Formula	Space group	Theory	Volume [Å³ per atom]
CuAlSeTe	Cc	SG4	23.8
InGaV<sub>2</sub>O<sub>6</sub>	R3	r2SCAN+U	10.7
HfTiO<sub>4</sub>	Pca2<sub>1</sub>	r2SCAN	10.8
defect chalcopyrite HgGa<sub>2</sub>Se<sub>4</sub>	-	r2SCAN	26.1